Simulation summary

## TaFe4Cd (F-43m, no. 216)
DFT-LDA results
cell volume V: 296.7 Å³
number of formula units Z: 4

## Nb2Ni9Cu (P4/mmm, no. 123)
r2SCAN meta-GGA results
unit-cell volume (12 atoms): 139.1 Å³

## InGa2AlAs4 (Pmn21)
r2SCAN+rVV10 results
volume of the conventional unit cell: 381.4 Å³
number of formula units Z: 2

## KCO2 (Pbam)
MACE-MPA-0 (machine-learned potential) results
unit cell volume: 242.3 Å³
number of formula units Z: 4
volume per atom: 15.15 Å³

## RuReCl6 (R3, no. 146)
r2SCAN+rVV10 results
unit cell volume (hexagonal axes): 527.3 Å³
number of formula units Z: 3

## Rh3Ir2Pt (P4/mmm, no. 123)
r2SCAN meta-GGA results
unit cell volume: 84.84 Å³
number of atoms in the cell: 6
volume per atom: 14.14 Å³

## Y3Ge7 (Cmmm)
r2SCAN meta-GGA results
volume of the unit cell (20 atoms): 413.8 Å³

## LaScSiO5 (P-1, no. 2)
r2SCAN meta-GGA results
volume of the conventional unit cell (16 atoms): 206.9 Å³
volume per atom: 12.93 Å³